DFT results

Li2PtCl4 (space group P4/mmm, no. 123) by r2SCAN meta-GGA -> unit cell volume 151.6 Å³, number of formula units Z 1
BeZnTe2 (space group R3m, no. 160) by DFT-LDA -> volume of the unit cell (hexagonal axes, Z = 3) 288.9 Å³
LiTi4Ru6SnSb3 (space group R3m, no. 160) by r2SCAN+rVV10 -> conventional cell volume (hexagonal axes, 45 atoms) 714.1 Å³, volume per atom 15.87 Å³
ScNbN2Cl2 (space group P-6m2, no. 187) by rSCAN -> unit cell volume 104.5 Å³, number of atoms in the cell 6